Calculated properties

PET-OMat-S (machine-learned potential) predicts that rhombohedral Nb2IrGa3 (#166) has a unit-cell volume (hexagonal axes) of 285.6 Å³ and a number of atoms in the cell of 18.
DFT (LDA) predicts that triclinic Cu2InAlSe3S (#1) has a volume of the conventional unit cell (8 atoms) of 170.6 Å³.
DFT-PBEsol predicts that orthorhombic InSnF5 (#71) has a volume of the unit cell of 284.8 Å³ and a number of atoms in the cell of 14.
DFT-r2SCAN gives tetragonal Ti3Te2 (#139) a unit cell volume of 228.8 Å³, a number of atoms in the cell of 10 and a volume per atom of 22.88 Å³.